First-principles data

DFT (r2SCAN) predicts that the 99Ru Mössbauer spectrum of Cr2Ru5 [C2/c] has an average Mössbauer isomer shift (IS) referenced to ruthenium metal of 0.07 mm/s. DFT (r2SCAN) gives recoil-free γ-ray resonance absorption by ruthenium-99 in Ru3NbTi4 [Pmmm, No. 47] an average Mössbauer isomer shift (IS) referenced to ruthenium metal of 0.04 mm/s. DFT (r2SCAN) predicts that the 99Ru Mössbauer spectrum of Ru6Al5As [Immm] has an average Mössbauer isomer shift (IS) referenced to ruthenium metal of -0.46 mm/s. DFT (r2SCAN) gives recoil-free γ-ray resonance absorption by ruthenium-99 in Ru2Zn3La4Sr6O20 [P1, No. 1] an average Mössbauer isomer shift (IS) referenced to ruthenium metal of 0.07 mm/s. DFT (r2SCAN) gives recoil-free γ-ray resonance absorption by ruthenium-99 in IrRu4Hf5 [P4/mmm, No. 123] an average Mössbauer isomer shift (IS) referenced to ruthenium metal of -0.11 mm/s.